Simulation summary

## InN, N vacancy (VN)
HSE06 results
remark: further charges may be stable
(+1/0) thermodynamic transition level above the valence band edge: 0.67 eV
(+1/0) thermodynamic transition level below the conduction band edge: 0.00 eV

## KBrO$_4$ (space group Pnma, orthorhombic), (100) surface, O termination above K, from the bulk band edges
HSE06 results
surface ionization potential: 8.4 eV

## Mn$_4$Fe$_2$SiGe$_5$ (space group Immm, orthorhombic)
GGA-PBEsol results
net magnetic moment μ: 0.9 μB per atom

## RbIBr$_2$ (space group R-3m, rhombohedral), +2.4% strain applied along the [0001] axis
r²SCAN results
m$_e$*: 0.81 m₀

## Cd(C$_4$H$_3$N$_2$Cl)$_2$(SCN)$_2$ (space group P-1, triclinic), hole-type charge carriers
r2SCAN + SOC results
remark: The holes are so heavy that they may hop rather than move in bands, which the calculation assumes
maximum S²σ/τ at 300 K: 7.7 ×10¹⁰ W/(m K² s)
maximum S²σ/τ at 600 K: 6.8 ×10¹⁰ W/(m K² s)
maximum S²σ/τ at 900 K: 6.3 ×10¹⁰ W/(m K² s)

## YAcNpO6 (space group P-31c)
r²SCAN results
formation energy relative to the convex hull: 0.0 meV per atom
atomization energy per atom: 6.74 eV/atom
crystallographic density D$_x$: 7.21 g/cc
ΔE$_f$ with SOC: -3.543 eV/atom

## PdAu$_2$Sn$_6$ (space group C2/m, monoclinic)
r²SCAN results
reflectivity (450 nm): 70 %
reflectivity (550 nm): 69 %
reflectivity (633 nm): 67 %
reflectivity (650 nm): 67 %

## Sc$_2$TiRh$_5$B$_2$ (space group P4/mbm, tetragonal)
r2SCAN + SOC results
remark: The undoped crystal's own electrons and holes change the coefficient by 10 μV/K or more up to 10²¹ per cm³ at 300 K, up to 10²¹ at 600 K and up to 10²¹ at 900 K, and the second set's often at heavier doping and lower temperature too. Those values, of which some even have their sign reversed, hang on the overlap, and on giving electrons and holes the same relaxation time. r2SCAN can close a real gap
thermopower S (undoped, T = 300 K): -6 uV/K
thermopower S (undoped, T = 600 K): -9 uV/K
thermopower S (undoped, T = 900 K): -11 uV/K

## RbAgRuF6 (space group P312)
HSE06 results
theoretical smallest direct band-gap energy E$_g$,dir: 2.39 eV

## Tl$_4$CdV$_5$O$_{15}$Cl (space group P4, tetragonal)
r²SCAN results
electronic contribution to the dielectric constant: 4.14
ionic dielectric constant: 15.4
index of refraction: 2.04
birefringence: 0.120
optical reflectivity at photon energies below E$_g$: 0.116
α$_{el}$: 55.9 Å³ per formula unit

## Sc3CoIn2 (space group P4/mmm), at 15 GPa
TASK results
density of states within about 0.2 eV of the Fermi energy: 0.354 states/eV per atom

## Rb$_4$CaBr$_6$ (space group R-3c, rhombohedral)
r2SCAN and r2SCAN+rVV10 results
static dielectric constant ε$_0$: 5

## Lu$_3$Si$_5$–CdTe(110) interface
r2SCAN with HSE06 band edges results
remark: this method failed a lab check: a barrier's change between two contacts on one III–V crystal; this method failed a lab check: a barrier's change between two nitrides or other such compounds on Si or Ge
electron barrier height: 0.13 eV
hole barrier height: 1.12 eV

## GaNb2Te4 (space group P21/c)
r2SCAN+rVV10 results
theoretical electronic band gap: 0.0 eV

## In$_7$Te$_{10}$ (space group R32, rhombohedral), conduction electrons
r2SCAN + SOC results
remark: The undoped crystal's own electrons and holes change the coefficient by 10 μV/K or more up to 10¹⁸ per cm³ at 900 K, and the second set's often at heavier doping and lower temperature too. Those values hang on the gap, and on giving electrons and holes the same relaxation time. r2SCAN usually makes a gap too narrow. In the DFT code and without spin-orbit coupling, HSE06 gives these bands a gap of 1.72 eV
Seebeck coefficient α for a doping density of 1e+18/cm³ at 300 K: -601 uV/K
Seebeck coefficient α for a doping density of 1e+19/cm³ at 300 K: -404 uV/K
Seebeck coefficient α for a doping density of 1e+20/cm³ at 300 K: -215 uV/K
Seebeck coefficient α for a doping density of 1e+21/cm³ at 300 K: -53 uV/K

## Hf2MnPt9 (space group P4/mmm)
r²SCAN results
density of states at the Fermi level: 0.53 per eV per atom

## LiNbTe3O12 (space group P2)
r2SCAN shifted to the HSE06 gap results
n(0): 1.96
electronic contribution to the dielectric constant: 3.84
refractive index at a wavelength of 589 nm: 2.01
static electronic birefringence: 0.092
birefringence value (Δn) at λ = 589 nm: 0.097
Abbe number V$_d$: 29

## BaAg(SO4)2 (space group C2/m)
r²SCAN results
average volume per atom: 16 A^3/atom

## Pb2HgF6 (space group Immm)
r2SCAN + SOC results
VB spin splitting: 0.00 meV
valence-band spin-splitting coefficient α: 0.00 eV Å
spin-splitting energy ΔE (CB): 0.00 meV
spin-splitting parameter α of the conduction band: 0.00 eV Å

## Rb$_2$HgF$_5$ (space group C2/c, monoclinic)
r²SCAN results
C$_{46}$: -3.9 GPa

## ThZn$_2$ (space group P6/mmm, hexagonal)
r²SCAN results
6d-projected local density of states at the Fermi level per eV per thorium atom: 1.77
5f-projected local density of states at the Fermi level per eV per thorium atom: 0.41
3d-projected local density of states at the Fermi level per eV per zinc atom: 0.022

## W–InGaP$_2$(110) interface
r²SCAN results
specific interface energy γ$_i$: 1.56 J m-2

## La$_2$FeIr$_4$Pb$_3$ (space group P-4m2, tetragonal)
mBEEF results
remark: doubtful: it includes the strain energy of another functional's geometry
formation energy: -0.2 eV/atom

## BaNiF$_4$ (space group Cmc2$_1$, orthorhombic), (010) surface, F termination above F and Ba, from the bulk band edges
HSE06 results
CBM depth below vacuum: 2.1 eV